[r2SCAN+rVV10] Cs2NiAl4Si2 (Ccce, orthorhombic): E_form = -0.17 eV per atom
[HSE06 + SOC] In0.375Al0.25Ga0.375P/In0.25Al0.75As0.9375P0.0625 interface, (001) orientation, at the in-plane lattice constant of GaAs: valence band discontinuity ΔEv (positive if higher in In0.375Al0.25Ga0.375P) = -0.256 eV, calculated Eg(In0.375Al0.25Ga0.375P) = 2.119 eV, calculated Eg(In0.25Al0.75As0.9375P0.0625) = 1.807 eV
[DFT-r2SCAN] Cs2SnAs2O6 (P-3m1, trigonal), at 600 K: wavenumber below which vibrational modes carry 50% of the heat current = 88 cm-1, wavenumber below which vibrational modes carry 90% of the heat current = 385 cm-1
[DFT-PBEsol] TaW7 (Cmmm, orthorhombic): frequency of the lowest Γ-point optical mode (negative values denote imaginary frequencies) = 143.8 cm-1